Within r²SCAN+U, V3Tc2O10 (P42/mnm) is found to have a max. AM spin splitting of 0.38 eV, a mean altermagnetic spin-splitting energy ⟨ΔE⟩ of 0.069 eV and an energy by which the lowest altermagnetic ordering is favored over its best non-AM competitor of 4.5 meV per magnetic atom.